Calculated properties

| compound | space group | theory | result |
|---|---|---|---|
| BaHgPb | P63/mmc | PBEsol | unit-cell volume (Z = 2) 201.3 Å³ |
| aluminum antimonide AlSb | P63/mmc | HSE06 | cell volume 92.56 Å³; number of formula units Z 2 |
| chromium manganese phosphide CrMn3P4 | Pm | PET-OMat-S (machine-learned potential) | cell volume (8 atoms) 97.29 Å³; volume per atom 12.16 Å³ |
| cadmium mercury sulfide CdHgS2 | P3m1 | PET-OMat-S (machine-learned potential) | volume of the conventional unit cell 106.4 Å³; number of formula units Z 1; volume per atom 26.59 Å³ |
| cobalt nickel silicide CoNiSi4 | R-3m | GFN1-xTB (tight binding) | unit cell volume (hexagonal axes, 18 atoms) 255.3 Å³ |
| indium aluminum phosphide In3AlP4 | R3m | WC | volume of the unit cell (hexagonal axes, 24 atoms) 586.8 Å³; volume per atom 24.45 Å³ |
| Ti3Sn intermetallic | Pm-3m | r2SCAN | cell volume V (Z = 1) 71.70 Å³ |
| strontium oxide SrO2 | Pa-3 | LDA | conventional cell volume (Z = 4) 179.8 Å³; volume per atom 14.98 Å³ |
| lanthanum ruthenium silicide LaRuSi | P4/nmm | r2SCAN | volume of the conventional unit cell 129.7 Å³; number of atoms in the cell 6 |
| MnCdAl4O8 | F-43m | LDA | conventional cell volume (56 atoms) 556.3 Å³ |
| Cd7Al intermetallic | Fm-3m | mBEEF | cell volume 678.6 Å³; number of atoms in the cell 32; volume per atom 21.21 Å³ |
| Rb6Po2S | P-62m | r²SCAN+rVV10 | unit cell volume (Z = 1) 383.8 Å³ |
| ZrZnSn intermetallic | P63/mmc | r2SCAN | cell volume V 117.8 Å³; number of atoms in the cell 6; volume per atom 19.63 Å³ |
| lithium nickel silicide Li2NiSi | F-43m | r2SCAN | volume of the unit cell (16 atoms) 182.1 Å³ |
| LuSc3Al8 intermetallic | R3m | r2SCAN | conventional cell volume (hexagonal axes, 36 atoms) 657.0 Å³; volume per atom 18.25 Å³ |
| SrCaI4 | P2/m | r²SCAN+D3(BJ) | conventional cell volume 258.6 Å³; number of formula units Z 1 |